DFT results

trigonal Sr3Mn2ScO9 (P-3m1, trigonal); r²SCAN+U; worst-axis ρ0λ 56.0 ×10⁻¹⁶ Ω m²; transport spin polarisation -100 %
orthorhombic V3Pd2Pt3 (Immm, orthorhombic); r2SCAN; worst-axis ρ0λ 25.1 ×10⁻¹⁶ Ω m²
tetragonal MgGa8 (I4/mmm, tetragonal); r2SCAN; worst-axis ρ0λ 8.07 ×10⁻¹⁶ Ω m²
orthorhombic Ti3Nb3Ge4 (Amm2, orthorhombic); r2SCAN; worst-axis ρ0λ 28.2 ×10⁻¹⁶ Ω m²
tetragonal LaCu8Al4 (I4/mmm, tetragonal); r2SCAN; worst-axis ρ0λ 15.0 ×10⁻¹⁶ Ω m²
Mg4PtAg (C2/m); r2SCAN; worst-axis ρ0λ 15.0 ×10⁻¹⁶ Ω m²
Sr3In11 (Immm); r2SCAN; worst-axis ρ0λ 24.6 ×10⁻¹⁶ Ω m²
monoclinic Mg2In3Bi2 (C2/m, monoclinic); r²SCAN+rVV10; worst-axis ρ0λ 23.5 ×10⁻¹⁶ Ω m²